Computed values

According to r2SCAN+rVV10, the Pnma BaCu2Se2 (101)/Fd-3m Ge (111) interface has a work of separation of 1.42 J/m², a shortest distance across of 2.36 Å and an interface dipole of -0.574 eV.
At the HSE06+D3(BJ) level, TiW3S4Se4 (P3m1) (remark: doubtful) shows a theoretical band gap of 0.2 eV.
At the HSE06, on the structure from r2SCAN+rVV10 level, PbPo (Fm-3m) shows an electronic permittivity in HSE06 of 32.70.
In experiments on FeAl2O4 (spinel, Fd-3m), the density is 4.28 g/cm³ (298 K, X-ray). According to r2SCAN+U, FeAl2O4 (P1) has an energy above hull of 14 meV/atom and a density of 4.26 g/cm³.
According to r²SCAN, Sc6FeSb2 (P-62m) has an electrons per atom (filled shells, Sc 3d) of 1.9, a band centre from the Fermi level (filled shells, Sc 3d) of -1.49 eV, an electrons per atom (filled shells, Fe 3d) of 6.8, a band centre from the Fermi level (filled shells, Fe 3d) of -2.43 eV, an electrons per atom (filled shells, Sb 5s) of 1.6 and a band centre from the Fermi level (filled shells, Sb 5s) of -9.99 eV.
According to r²SCAN, SrCaPtAu (Amm2) has a field gradient Vzz (Sr) of 1.41 ×10²¹ V/m², a field gradient's asymmetry (Sr) of 0.62, a quadrupole coupling size (Sr) of 10.4 MHz, a highest NQR line (Sr) of 1.68 MHz, a field gradient Vzz (Ca) of 1.12 ×10²¹ V/m² and a field gradient's asymmetry (Ca) of 0.66.
According to r²SCAN, Na3LiP2O7 (C222_1) has a mean phonon frequency (Na) of 178 cm-1, a mean phonon frequency (Li) of 436 cm-1, a mean phonon frequency (P) of 638 cm-1 and a mean phonon frequency (O) of 501 cm-1.
At the r2SCAN+rVV10 level, Ca3BiTe (Cmce) shows a shear modulus of 24.5 GPa, a Young's modulus of 60.0 GPa, a Poisson ratio of 0.22, a density of 4.66 g/cm³, a hydrostatic bulk modulus of 35.5 GPa and a universal anisotropy index of 0.34.
According to r²SCAN, Hg3FeS4 (Pmm2) has an energy of formation of -0.3 eV/atom.
According to r2SCAN+DMFT at 600 K with J = 1.15 eV, cubic SrCoO3 (j: 1.15, double counting: following, bands: r2scan, kelvin: 600) has a magnetic ions' share of the states at the poorer edge of the gap by DMFT, taken as 0 if there is no gap or a wide band sets it of 0.00 %.
At the r²SCAN level, BaPtIn2Ge (I4mm) shows an electrons per atom (filled shells, Ba 5p) of 5.9, a band centre from the Fermi level (filled shells, Ba 5p) of -13.55 eV, an electrons per atom (filled shells, Pt 5d) of 9.1, a band centre from the Fermi level (filled shells, Pt 5d) of -3.23 eV, an electrons per atom (filled shells, In 5s) of 1.2 and a band centre from the Fermi level (filled shells, In 5s) of -5.43 eV.
According to HSE06, Fr2NaInBr6 (Fm-3m) has a theoretical least direct gap of 3.08 eV, a theoretical band gap with spin-orbit coupling of 2.96 eV and a theoretical least direct gap with spin-orbit coupling of 2.96 eV.